First-principles data

Q: What does r2SCAN give for calcium gallium sulfide (CaGa₂S₄) (space group Cccm, No. 66) (temperature: 600 K)?
A: The median mean free path (MFP) of heat-conducting phonons is 8.9 nm, the median velocity of the phonons responsible for heat conduction is 2.7 km/s and the median relaxation time τ of the heat carriers is 3.0 ps.

Task: estimate the r²SCAN with spin–orbit coupling result for electron transport in HLi₃O₄Te (space group P2₁/m, No. 11).
Answer: thermoelectric power at 900 K and a carrier density of 1e+18 cm⁻³ -782 μV/K, thermoelectric power at 900 K and a carrier density of 1e+19 cm⁻³ -584 μV/K, thermoelectric power at 900 K and a carrier density of 1e+20 cm⁻³ -386 μV/K and thermoelectric power at 900 K and a carrier density of 1e+21 cm⁻³ -193 μV/K

Task: estimate the r²SCAN+rVV10 result for amorphous Si35Se65 (remark: a learned potential made the glass; this method failed its lab check; its conductivities tend to be low).
Answer: kAF (T = 600 K) 0.183 W/(m K)

Task: estimate the r2SCAN result for CsUO3 (space group Pm-3m).
Answer: cell volume per atom 16.9 A^3/atom

Q: What does r2SCAN give for K₂MoO₆Se (space group P2₁/c, No. 14)?
A: The vibrational frequency with the highest IR intensity is 809 cm^-1, the integrated intensity of the strongest infrared absorption band is 892 km/mol, the total integrated IR intensity is 4464 km/mol and the highest polar longitudinal optical phonon frequency is 933 cm^-1.

Q: What does HSE06 with spin–orbit coupling give for holes in AgInSe2 (space group Pna21)?
A: The thermoelectric power at 900 K and a carrier density of 1e+18 cm⁻³ is 632 μV/K, the thermoelectric power at 900 K and a carrier density of 1e+19 cm⁻³ is 462 μV/K, the thermoelectric power at 900 K and a carrier density of 1e+20 cm⁻³ is 272 μV/K and the thermoelectric power at 900 K and a carrier density of 1e+21 cm⁻³ is 116 μV/K.

Task: estimate the MACE-MPA-0 (machine-learned potential) result for gold indium silicide (Au₄InSi) (space group P1̄, No. 2).
Answer: cell volume per atom 19.9 A^3/atom

Task: estimate the r2SCAN result for rubidium thallium fluoride (RbTlF₄) (space group Pbcm, No. 57).
Answer: calculated electronic band gap 3.36 eV